Calculated properties

| Compound | Space group | Method | Mean ε2 over 800–2500 nm (interband only, no Drude term) |
|---|---|---|---|
| VMo₂Cr₃ | Cmmm | DFT (r2SCAN) | 26 |
| Mg₂Ag₃Au₂ | C2/m | DFT (r2SCAN) | 49 |
| ScTiIr2 | P4/mmm | DFT (r2SCAN) | 18 |
| Au₈Zn₂Si | Immm | DFT (r2SCAN) | 39 |
| Mo2P3 | P-6m2 | DFT (r2SCAN) | 9.1 |
| ZrTaMo | Imma | DFT (r2SCAN) | 44 |
| Ta2PtSe4S2 | C2/m | r2SCAN+rVV10 | 5.0 |
| HoZnSn2 | P4/nmm | DFT (r2SCAN) | 28 |
| Nb4InB2P | P-6m2 | DFT (r2SCAN) | 34 |
| Y₂RhB₆ | Pbam | DFT (r2SCAN) | 20 |
| ordered LaTe₀.₈S₀.₂ | I4/mmm | r2SCAN+rVV10 | 14 |
| Sc6BiAs2S3 | C2/m | DFT (r2SCAN) | 12 |
| Hf₂SnSb₃ | P4̄m2 | DFT (r2SCAN) | 22 |
| ZrNbSb | Pnma | DFT (r2SCAN) | 36 |
| Sc3MgC4 | Immm | DFT (r2SCAN) | 22 |
| Mg₃GaBi₂ | C2/m | r2SCAN+rVV10 | 29 |
| Hf₄SiC₂ | Cmcm | DFT (r2SCAN) | 24 |
| Sc₂IrIn | P4/mmm | DFT (r2SCAN) | 24 |
| Pd₄AgAu₅ | P4/mmm | DFT (r2SCAN) | 31 |
| CsCl-type LaMg | - | DFT (r2SCAN) | 32 |
| YTa2Fe3 | P4/mmm | DFT (r2SCAN) | 40 |
| Hf₃NbB₄ | Amm2 | DFT (r2SCAN) | 14 |